Calculated properties

Calculations on TaIrCo6 in P4/mmm with SevenNet-0 (machine-learned potential) yield a unit cell volume (8 atoms) of 93.63 Å³.

With HSE06+D3, we obtain for ordered GaSb0.5P0.5 in No. 122 a unit cell volume (16 atoms) of 372.3 Å³ and a volume per atom of 23.27 Å³.

Calculations on IrSi2 in No. 225 with r2SCAN yield a unit cell volume of 183.0 Å³ and a number of formula units Z of 4.

Calculations on Cu5Ta in No. 189 with PBEsol yield a unit cell volume of 74.88 Å³ and a number of formula units Z of 1.

With r2SCAN, we obtain for B2InP2Sb in No. 156 a unit cell volume of 109.8 Å³ and a number of atoms in the cell of 6.

Calculations on As2Pd6Si in No. 189 with r2SCAN yield a unit cell volume of 135.4 Å³, a number of formula units Z of 1 and a volume per atom of 15.04 Å³.

Calculations on CoNbSi in No. 62 with r2SCAN yield a unit cell volume (Z = 4) of 158.2 Å³.

Calculations on AuHf2Ru in No. 225 with LDA yield a unit cell volume of 278.4 Å³ and a number of formula units Z of 4.

With r2SCAN, we obtain for Al2CoSiTi2 in No. 63 a unit cell volume of 337.4 Å³, a number of atoms in the cell of 24 and a volume per atom of 14.06 Å³.

With PBEsol, we obtain for P3TaZr2 in No. 139 a unit cell volume (Z = 2) of 205.8 Å³.

Calculations on Cu4Sn2Sr in No. 140 with PBEsol yield a unit cell volume (Z = 4) of 505.6 Å³.

Calculations on Ge3Se7 in No. 5 with r2SCAN+rVV10 yield a unit cell volume of 2198 Å³, a number of atoms in the cell of 80 and a volume per atom of 27.47 Å³.

With r2SCAN, we obtain for BaFeO6Se in No. 149 (remark: doubtful) a unit cell volume (Z = 1) of 121.1 Å³.

Calculations on Fe4Ir in No. 87 with HISS yield a unit cell volume (10 atoms) of 128.4 Å³.

Calculations on SeTeW in No. 186 with r2SCAN+rVV10 yield a unit cell volume (Z = 2) of 138.6 Å³.

Calculations on As2Cu4Na in No. 166 with r2SCAN+rVV10 yield a unit cell volume (hexagonal axes) of 333.5 Å³ and a number of atoms in the cell of 21.

Calculations on Ir2MgSn2 in No. 164 with r2SCAN yield a unit cell volume of 94.01 Å³ and a number of formula units Z of 1.

Calculations on Al4Ir5W in No. 123 with BEEF-vdW yield a unit cell volume of 140.7 Å³, a number of formula units Z of 1 and a volume per atom of 14.07 Å³.

Calculations on RhVO4 in I41md with HSE06 yield a unit cell volume of 240.0 Å³ and a number of atoms in the cell of 24.

With LDA, we obtain for SnTe in P63mc a unit cell volume of 249.6 Å³ and a number of formula units Z of 4.

Calculations on LaCu7O12 in Im-3 with r2SCAN yield a unit cell volume (Z = 2) of 388.9 Å³.

With PET-OMat-S (machine-learned potential), we obtain for zinc-blende ZnSe in F-43m a unit cell volume (8 atoms) of 189.1 Å³.

With LDA, we obtain for AsI2Th2 in No. 166 a unit cell volume (hexagonal axes) of 478.6 Å³ and a number of atoms in the cell of 15.

With r2SCAN, we obtain for C2GaTi4 in No. 63 a unit cell volume of 363.7 Å³ and a number of atoms in the cell of 28.